Simulation summary

tetragonal CoPt4Ni3 (I4/mmm) was studied in PBEsol+DMFT, where its electronic heat capacity coefficient γ equals 72.416 mJ/(mol K²).

ThRh2Ga (P63/mmc) was studied in DFT-r2SCAN, where its energy above hull equals 10 meV/atom, its cohesive energy equals 5.84 eV/atom, its states at Fermi level equals 0.53 per eV per atom, its unenhanced Sommerfeld coefficient equals 4.96 mJ/(mol K²), its density equals 11.2 g/cm³ and its formation energy with spin-orbit coupling equals -0.939 eV/atom.

Tl3MnCr2S6 (C2/m) was studied in DFT-r2SCAN, where its energy above hull equals 26 meV/atom, its cohesive energy equals 3.64 eV/atom, its states at Fermi level equals 0.26 per eV per atom, its unenhanced Sommerfeld coefficient equals 7.3 mJ/(mol K²), its density equals 6.40 g/cm³ and its formation energy with spin-orbit coupling equals -0.760 eV/atom.

Within DFT-r2SCAN, MgZr2Co2 (P4/mbm) is found to have an energy above hull of 112 meV/atom, a cohesive energy of 4.65 eV/atom, a states at Fermi level of 1.00 per eV per atom, an unenhanced Sommerfeld coefficient of 11.85 mJ/(mol K²) and a density of 6.28 g/cm³.

La2PdGa7 (P-4m2) was studied in DFT-r2SCAN, where its energy above hull equals 24 meV/atom, its cohesive energy equals 3.86 eV/atom, its states at Fermi level equals 0.36 per eV per atom, its unenhanced Sommerfeld coefficient equals 8.6 mJ/(mol K²) and its density equals 7.26 g/cm³.

Within PBEsol+DMFT, Ta2NbSiC4 (P3m1) is found to have an electronic heat capacity coefficient γ of 5.976 mJ/(mol K²).

Within DFT-r2SCAN, orthorhombic SrCa2Au3 (Cmmm) is found to have an energy above hull of 56 meV/atom, a cohesive energy of 3.49 eV/atom, a states at Fermi level of 0.67 per eV per atom, an unenhanced Sommerfeld coefficient of 9.42 mJ/(mol K²), a density of 8.47 g/cm³ and a formation energy with spin-orbit coupling of -0.789 eV/atom.

rhombohedral YTi2 (R-3m) was studied in PBEsol+DMFT, where its electronic heat capacity coefficient γ equals 11.526 mJ/(mol K²).

Within r²SCAN+rVV10, orthorhombic Cs4MnSe4 (Ccce) is found to have a vibrational entropy (50 K) of 123.3 J/(mol K), a vibrational entropy (100 K) of 241.2 J/(mol K), a vibrational entropy (200 K) of 381.6 J/(mol K), a vibrational entropy (298 K) of 468.0 J/(mol K), a vibrational entropy (600 K) of 622.8 J/(mol K) and a vibrational entropy (1000 K) of 737.1 J/(mol K).

Within DFT-r2SCAN, tetragonal Ti5NbPt2 (P-4m2) is found to have an energy above hull of 0.0 meV/atom, a cohesive energy of 5.83 eV/atom, a states at Fermi level of 0.67 per eV per atom, an unenhanced Sommerfeld coefficient of 12.64 mJ/(mol K²), a density of 9.29 g/cm³ and a formation energy with spin-orbit coupling of -0.684 eV/atom.

Within PBEsol+DMFT, rhombohedral Co4Ag3 (R-3m) (-1.5% uniaxial strain parallel to [11-20]) is found to have an electronic heat capacity coefficient γ of 112.07 mJ/(mol K²).

Within DFT-r2SCAN, trigonal ordered Hf0.5Ti0.5As (P-3m1) is found to have an energy above hull of 22 meV/atom, a cohesive energy of 5.28 eV/atom, a states at Fermi level of 0.64 per eV per atom, an unenhanced Sommerfeld coefficient of 3.04 mJ/(mol K²), a density of 8.24 g/cm³ and a formation energy with spin-orbit coupling of -1.084 eV/atom.

Within DFT-r2SCAN, orthorhombic TmPd2Si (Pnma) is found to have an energy above hull of 0.0 meV/atom, a states at Fermi level of 0.31 per eV per atom, an unenhanced Sommerfeld coefficient of 2.88 mJ/(mol K²) and a density of 9.99 g/cm³.

Within DFT-r2SCAN, orthorhombic In2AlN3 (Cmc21) is found to have an isochoric heat capacity (50 K) of 18.0 J/(mol K), an isochoric heat capacity (100 K) of 43.2 J/(mol K), an isochoric heat capacity (200 K) of 82.2 J/(mol K), an isochoric heat capacity (298 K) of 108.0 J/(mol K), an isochoric heat capacity (600 K) of 136.2 J/(mol K) and an isochoric heat capacity (1000 K) of 144.6 J/(mol K).

Within DFT-r2SCAN, YMgPt2Sb2 (P-4m2) is found to have a mean linear thermal expansion coefficient at 300 K of 10.93 10⁻⁶/K, a mean Grüneisen parameter at 300 K of 1.934, a heat capacity at constant pressure at 300 K of 147.66 J/(mol K) and an entropy at 298.15 K of 231.36 J/(mol K).

orthorhombic WRh2Co (Ama2) was studied in PBEsol+DMFT, where its electronic heat capacity coefficient γ equals 13.256 mJ/(mol K²).